Calculated properties

Task: estimate the r²SCAN result for Ba2 N4 Th3 [P-3m1].
Answer: contrast of the reflectance between polarisations at 633 nm 17 points and redness a* less yellowness b* 13

Task: estimate the GGA-PBEsol result for C3 O1 S4 Sc8 [R-3m] (wavelength: 633, thickness: 10).
Answer: contrast of the reflectance between polarisations at 633 nm 4 points, mean absorption of a small sphere in water from 400 to 700 nm 12.5 μm² per μm³, mean absorption of a small sphere in water from 700 to 1350 nm 10.5 μm² per μm³ and mean ε2 of the transitions between bands from 800 to 2500 nm 1.8

Task: estimate the r²SCAN result for Bi2InO6 [P42/mnm].
Answer: contrast of the reflectance between polarisations at 633 nm 1 points, mean ε2 of the transitions between bands from 800 to 2500 nm 1.4, mean absorption of a small sphere in water from 700 to 1350 nm 11.7 μm² per μm³ and mean absorption of a small sphere in water from 400 to 700 nm 5.4 μm² per μm³

Task: estimate the r²SCAN+rVV10 result for Ba1 S1 Sn1 [P4/nmm].
Answer: contrast of the reflectance between polarisations at 633 nm 36 points, mean ε2 of the transitions between bands from 800 to 2500 nm 9.7, mean absorption of a small sphere in water from 700 to 1350 nm 5.8 μm² per μm³ and mean absorption of a small sphere in water from 400 to 700 nm 44.2 μm² per μm³